Simulation summary

Task: estimate the r2SCAN+rVV10 result for LiSrAs (space group Pnma, No. 62).
Answer: energy required to release solid arsenic 3.65 eV per As atom